Calculated properties

Calculations on Al3O3N (R-3m) with r2SCAN shifted to the HSE06 gap yield a refractive index at 589 nm (across c) of 1.81 and a refractive index at 589 nm (along c) of 1.82.

With r2SCAN+rVV10 shifted to the HSE06 gap, we obtain for CuAlGeTe4 (I-4) a refractive index at 589 nm (across c) of 3.55 and a refractive index at 589 nm (along c) of 3.31.

Calculations on chervetite (Pb2V2O7) with r2SCAN shifted to the HSE06 gap yield a refractive index at 589 nm (at 33° from c) of 2.26, a refractive index at 589 nm (along b) of 2.28 and a refractive index at 589 nm (at 49° from a) of 2.30.

With r2SCAN+rVV10 shifted to the HSE06 gap, we obtain for C7H4AgNO5 (P21/c) a refractive index at 589 nm (at 28° from a) of 1.63, a refractive index at 589 nm (along b) of 2.13 and a refractive index at 589 nm (at 52° from c) of 2.19.

With r2SCAN+rVV10 shifted to the HSE06 gap, we obtain for LiBiI4 (P2/m) a refractive index at 589 nm (at 40° from c) of 2.64, a refractive index at 589 nm (along b) of 2.72 and a refractive index at 589 nm (at 21° from a) of 2.78.

With r2SCAN shifted to the HSE06 gap, we obtain for the silver rhodium fluoride Ag2RhF8 (C2/m) a refractive index at 589 nm (along b) of 2.46, a refractive index at 589 nm (at 20° from c) of 2.99 and a refractive index at 589 nm (at 15° from a) of 6.45.

Calculations on C6H14N4O6Zn (P-1) with r2SCAN+rVV10 shifted to the HSE06 gap yield a refractive index at 589 nm (at 46° from c) of 1.54, a refractive index at 589 nm (at 34° from a) of 1.58 and a refractive index at 589 nm (at 43° from b) of 1.69.

Calculations on C6H12F6N2OSi (P21) with r2SCAN+rVV10 shifted to the HSE06 gap yield a refractive index at 589 nm (at 4° from c) of 1.51, a refractive index at 589 nm (along b) of 1.61 and a refractive index at 589 nm (nearly perpendicular to the bc plane) of 1.67.

With r2SCAN+rVV10 shifted to the HSE06 gap, we obtain for K2ErSbTe4 (P2/m) a refractive index at 589 nm (nearly perpendicular to the ab plane) of 3.16, a refractive index at 589 nm (at 3° from a) of 4.28 and a refractive index at 589 nm (along b) of 4.36.

With r2SCAN+U shifted to the HSE06 gap, we obtain for CaCr2O4 (Cmcm) a refractive index at 589 nm (along a) of 2.18, a refractive index at 589 nm (along b) of 2.15 and a refractive index at 589 nm (along c) of 2.16.

Calculations on the lanthanum cobalt hydride LaCoH6 (R-3m) with r2SCAN shifted to the HSE06 gap yield a refractive index at 589 nm (across c) of 2.49 and a refractive index at 589 nm (along c) of 2.53.

With r2SCAN+rVV10 shifted to the HSE06 gap, we obtain for the cesium tin antimonide CsSnSb (P63mc) a refractive index at 589 nm (across c) of 4.14 and a refractive index at 589 nm (along c) of 3.10.

Calculations on RbCrP2Se2S5 (C2) with r2SCAN+rVV10 shifted to the HSE06 gap yield a refractive index at 589 nm (nearly perpendicular to the ab plane) of 2.38, a refractive index at 589 nm (along b) of 2.56 and a refractive index at 589 nm (at 5° from a) of 2.61.

Calculations on K3PdH5 (P4/mbm) with r2SCAN shifted to the HSE06 gap yield a refractive index at 589 nm (across c) of 1.80 and a refractive index at 589 nm (along c) of 1.83.

Calculations on Be2GeSiP4 (I-4) with r2SCAN shifted to the HSE06 gap yield a refractive index at 589 nm (across c) of 3.24 and a refractive index at 589 nm (along c) of 3.23.

With r2SCAN shifted to the HSE06 gap, we obtain for BaOsO5 (Imm2) a refractive index at 589 nm (along a) of 2.34, a refractive index at 589 nm (along b) of 2.29 and a refractive index at 589 nm (along c) of 1.97.